Simulation summary

NiAlAsSe (R3m), on the lattice of ZnAlAsSe | HISS | maximum local spin moment 1.278 Bohr magnetons
TiMnFe$_2$Ir$_2$Al$_2$ (P$\bar{4}$m2), ordered, space group P$\bar{4}$m2, 100% unlike pairs | r²SCAN (remark: doubtful) | maximum local spin moment 2.986 Bohr magnetons
rhombohedral AuCrS₂ (R3̄m, #166), +2% isotropic strain within the (101̄0) plane | r2SCAN50 | maximum local spin moment 3.046 Bohr magnetons | ΔE vs. the undeformed cell 11.81 meV atom⁻¹ | ⟨σ$_∥$⟩ (tension positive) 4.766 GPa
NiGeO$_3$ (0001) surface (R$\bar{3}$), film thickness 4.5 Å | r2SCAN+rVV10 | maximum local spin moment 1.587 Bohr magnetons
CoNb$_2$O$_6$ (C2/m) | mBJ | maximum local spin moment 2.820 Bohr magnetons
Sr3NiAs2O9 (P-3m1), on the lattice of Sr3NiSb2O9 | HSE | maximum local spin moment 1.777 Bohr magnetons
cotunnite HfO$_2$ (Pnma), Hf-site Mn (MnHf), site fraction 1/8 | GGA-PBEsol (remark: doubtful: differences from other cells or methods may come from unequal k-meshes, smearings or other settings) | maximum local spin moment 2.568 Bohr magnetons
BaSrIrNiO6 (F-43m) | rev-vdW-DF2+SOC | maximum local spin moment 1.621 Bohr magnetons | largest magnitude of the atomic orbital moment μ$_L$ 0.108 Bohr magnetons